Calculated properties

At the r2SCAN+rVV10 level, C₇H₉NO₂ in P-1 shows a 44 component of the elastic stiffness tensor in Voigt notation of 6.0 GPa, a 55 component of the elastic stiffness tensor in Voigt notation of 7.2 GPa, a 66 component of the elastic stiffness tensor in Voigt notation of 11.3 GPa, a 14 component of the elastic stiffness tensor in Voigt notation of -0.9 GPa, a 15 component of the elastic stiffness tensor in Voigt notation of 4.6 GPa and a 16 component of the elastic stiffness tensor in Voigt notation of -2.5 GPa.
At the DFT-r2SCAN level, Cu₂Pd₈Te in C2/m shows a worst-axis resistivity scaling figure of merit ρ0 × λ of 17.9 ×10⁻¹⁶ Ω m².